When uranyl dichloride (UO₂Cl₂) [Pnma] (at 300 K) is calculated with r2SCAN, the volumetric heat capacity at constant volume is 1.64 MJ/(m³ K). When CaCr₄O₈ [R3̄m] is calculated with r2SCAN+U, the optical absorption per unit volume of a small spherical particle in water between 400 and 700 nm is 1.8 μm²/μm³ and the optical absorption per unit volume of a small spherical particle in water between 700 and 1350 nm is 7.4 μm²/μm³. We ran PBEsol on TaCo4Si5 [P4/mmm] (remark: without LO-TO splitting) and found that its top zone-centre optical mode is 427 cm^-1. We ran r2SCAN on Y₆Zn₃AlGa₂ [Immm] (+3.6% uniaxial strain along [001]) and found that its a-axis length is 5.051 angstrom, its cell length b is 7.042 angstrom, its unit-cell edge length c is 15.70 angstrom, its density ρ is 5.330 g/cm³, its mean nearest-neighbor separation is 3.075 angstrom and its shortest Zn–neighbor distance in the first coordination shell is 3.064 angstrom. We ran EAM (force field) on MgPd₅Al₂ [I4/mmm] (remark: doubtful: it relaxed to a cell whose proportions differ from the given one's by over 8%) and found that its elastic constant C44 is 53.64 GPa, its Hill-averaged Poisson ratio is 0.377, its longitudinal sound speed in the polycrystalline material is 4.859 km/s, its isotropic aggregate V_S is 2.158 km/s and its Θ_D (elastic) is 289.3 K. When La₂RhIrAl₄ [Amm2] is calculated with r2SCAN, the C44 is 19.8 GPa, the C55 is 44.6 GPa and the C66 is 74.8 GPa. We ran r2SCAN on LiNd₂IrO₆ [P2₁/c] and found that its EFG tensor eigenvalue V_zz for Li is 0.087 ×10²¹ V/m², its η of the EFG at Li is 0.82, its size of the Li NMR quadrupolar coupling C_Q is 0.084 MHz and its highest-frequency Li NQR line is 0.047 MHz. We ran r2SCAN+rVV10 on Zr₃AlN(010) on a TiGe₂(010) substrate and found that its work of separation (WoS) is 3.54 J/m2, its smallest cross-interface atomic separation is 2.59 angstrom and its Φ(Zr₃AlN) − Φ(TiGe₂) is -0.56 eV. We ran r2SCAN on Fe₂Co₂Al₇ [C2/m] and found that its average formation energy E_f for a vacancy set is 1.04 eV. When Zr2Ir3CuSi4 [P-4m2] (+2% biaxial strain in the (001) plane) is calculated with optPBE-vdW, the density of states N(E) averaged over approximately E_F ± 0.2 eV is 0.500 states/eV per atom and the direction-averaged in-plane stress σ_ip (positive for tension) is 2.070 GPa. We ran r2SCAN on Sc₆SnGe₂Te₃ [C2/m] and found that its ρλ figure of merit along the worst transport axis is 70.7 ×10⁻¹⁶ Ω m². We ran r2SCAN+rVV10 on C₁₅H₁₀KNO₅ [P2₁] and found that its CB effective mass m_n* within the layers is 5.4 mₑ, its m*_DOS (electrons) is 6.8 mₑ, its N_c at 300 K is 4.5e+20 cm^-3, its energy separation between the two lowest conduction bands is 0.30 eV, its hole effective mass is 6.8 mₑ and its effective hole mass in the layer plane is 5.2 mₑ. When BaIr₂GaP [I4mm] is calculated with r2SCAN, the EFG tensor eigenvalue V_zz for Ba is -12.9 ×10²¹ V/m², the η of the EFG at Ba is 0.00, the size of the Ba NMR quadrupolar coupling C_Q is 73.8 MHz, the highest-frequency Ba NQR line is 36.9 MHz, the EFG tensor eigenvalue V_zz for Ga is 2.28 ×10²¹ V/m² and the η of the EFG at Ga is 0.00. We ran r2SCAN on tricobalt diphosphide (Co₃P₂) [P4̄m2] and found that its avg. Im ε_inter for λ from 800 to 2500 nm is 25. We ran r2SCAN on Hf₂Fe₃Si [P6₃/mmc] and found that its avg. Im ε_inter for λ from 800 to 2500 nm is 41. When RbTmS₂(101̄4) on a tetragonal BaTiO₃(210) substrate is calculated with r2SCAN+rVV10, the work of separation (WoS) is 1.50 J/m2, the smallest cross-interface atomic separation is 2.21 angstrom and the interfacial dipole is -0.0519 eV.